Computed values

With DFT-r2SCAN, we obtain for hexagonal Al3 Co2 Ni1 Zr3 (#189) a magnetic moment per atom of 0.0 Bohr magnetons per atom.
Calculations on monoclinic N6 Ta3 Y1 (#14) with DFT-r2SCAN yield a magnetic moment per atom of 0.0 Bohr magnetons per atom.
With DFT-r2SCAN, we obtain for triclinic Cl2 O11 Pu2 Te4 (#2) a magnetic moment per atom of 0.4 Bohr magnetons per atom.
With r²SCAN+rVV10, we obtain for RhTa3S6 (P6322) a magnetic moment per atom of 0.0 Bohr magnetons per atom.
Calculations on tetragonal Co1 Fe2 Ni9 (#123) with DFT-r2SCAN yield a magnetic moment per atom of 1.2 Bohr magnetons per atom.
Calculations on monoclinic Mg4 O16 Te1 W3 (#3) with DFT-r2SCAN yield a magnetic moment per atom of 0.0 Bohr magnetons per atom.
With DFT-PBEsol, we obtain for rhombohedral Ag2 Ni1 O2 (#166) a magnetic moment per atom of 0.1 Bohr magnetons per atom.
Calculations on double perovskite Ba₂MnMoO₆ with DFT-r2SCAN yield a magnetic moment per atom of 0.0 Bohr magnetons per atom.
Calculations on Cu3MnSe2S2 (C2) with DFT-r2SCAN yield a magnetic moment per atom of 0.3 Bohr magnetons per atom.
Calculations on orthorhombic Ag1 F4 Fe1 (#63) with r²SCAN+U yield a magnetic moment per atom of 0.0 Bohr magnetons per atom.
Calculations on monoclinic Be3 Cl8 Ge4 Mg1 S8 (#9) with DFT-r2SCAN yield a magnetic moment per atom of 0.0 Bohr magnetons per atom.
With DFT-HSE06, we obtain for half-Heusler MnCoTe a magnetic moment per atom of 1.3 Bohr magnetons per atom.
Calculations on monoclinic O2 Sb1 Tl1 (#13) with DFT-r2SCAN yield a magnetic moment per atom of 0.0 Bohr magnetons per atom.
Calculations on Ru2Ir9Co (P4/mmm) (at 4.5 GPa) with SCAN+rVV10 yield a magnetic moment per atom of 0.2 Bohr magnetons per atom.
Calculations on tetragonal Fe1 Mg1 Rh1 (#129) with DFT-r2SCAN yield a magnetic moment per atom of 1.2 Bohr magnetons per atom.
Calculations on orthorhombic Fe4 Ni1 Pt1 (#65) (+1.6% biaxial strain in the (001) plane) with PBEsol+SOC yield a magnetic moment per atom of 1.8 Bohr magnetons per atom.